DFT results

| compound | space group | system | functional | remark | result |
|---|---|---|---|---|---|
| intermetallic Hf3Cu2In3 | P-62m | - | r²SCAN | - | formation energy per atom -0.2 eV atom⁻¹ |
| ZnPSeS2 | C2/m | holes | r2SCAN+SOC | - | absolute Seebeck coefficient S(T = 300 K) at doping level N = 1e+18 cm⁻³ 572 μV/K; absolute Seebeck coefficient S(T = 300 K) at doping level N = 1e+19 cm⁻³ 375 μV/K; absolute Seebeck coefficient S(T = 300 K) at doping level N = 1e+20 cm⁻³ 190 μV/K; absolute Seebeck coefficient S(T = 300 K) at doping level N = 1e+21 cm⁻³ 45 μV/K |
| intermetallic LaMg2Zn | Cmcm | - | r²SCAN | - | La 5d contribution to N(E_F) in states per eV per La atom 1.46; La 4f contribution to N(E_F) in states per eV per La atom 0.11; Zn 3d contribution to N(E_F) in states per eV per Zn atom 0.007 |
| aluminum ruthenium oxide (Al2RuO5) | Pnnm | - | r²SCAN | the magnetic order is undecided | total magnetic moment per atom 0.1 μB/atom |